Calculated properties

Ba2Ta2O7 (Imma, no. 74) / r²SCAN + spin-orbit coupling / valence spin splitting: 0.00 meV / valence spin splitting coefficient α: 0.00 eV Å / conduction spin splitting: 0.00 meV / conduction spin splitting coefficient α: 0.00 eV Å